First-principles data

[r²SCAN] CaAl₂Sb₂O₇ in No. 155, at 600 K: cutoff frequency for 50% of the phonon heat transport in 100 nm grains = 61 cm^-1, cutoff frequency for 90% of the phonon heat transport in 100 nm grains = 225 cm^-1
[r²SCAN] zinc antimonate in No. 136, at 300 K: cutoff frequency for 50% of the phonon heat transport in 100 nm grains = 110 cm^-1, cutoff frequency for 90% of the phonon heat transport in 100 nm grains = 234 cm^-1
[r²SCAN] gadolinium digermanate in No. 92, at 600 K: cutoff frequency for 50% of the phonon heat transport in 100 nm grains = 55 cm^-1, cutoff frequency for 90% of the phonon heat transport in 100 nm grains = 124 cm^-1
[r²SCAN+U] huntite-type gadolinium chromium borate, at 300 K: cutoff frequency for 50% of the phonon heat transport in 100 nm grains = 119 cm^-1, cutoff frequency for 90% of the phonon heat transport in 100 nm grains = 287 cm^-1
[r²SCAN+U] NiVO₄ in No. 12, at 300 K: cutoff frequency for 50% of the phonon heat transport in 100 nm grains = 114 cm^-1, cutoff frequency for 90% of the phonon heat transport in 100 nm grains = 320 cm^-1
[r²SCAN] HfTa(PO₄)₃ in No. 161, at 300 K: cutoff frequency for 50% of the phonon heat transport in 100 nm grains = 70 cm^-1, cutoff frequency for 90% of the phonon heat transport in 100 nm grains = 234 cm^-1
[r²SCAN+rVV10] GePO₃F in No. 14, at 300 K: cutoff frequency for 50% of the phonon heat transport in 100 nm grains = 59 cm^-1, cutoff frequency for 90% of the phonon heat transport in 100 nm grains = 274 cm^-1
[r²SCAN] barium aluminum borate difluoride in No. 190, at 600 K: cutoff frequency for 50% of the phonon heat transport in 100 nm grains = 78 cm^-1, cutoff frequency for 90% of the phonon heat transport in 100 nm grains = 464 cm^-1